Calculated properties

When Ti3Ni2Au3 (P-62m) is calculated with GGA-PBEsol, the unit cell volume is 119.1 Å³, the number of atoms in the cell is 8 and the volume per atom is 14.89 Å³.